{"compound": "Sc₂Au₃Ga₅", "space_group": "Cmc2₁", "method": "r²SCAN", "ρλ figure of merit along the worst transport axis [×10⁻¹⁶ Ω m²]": 59.6}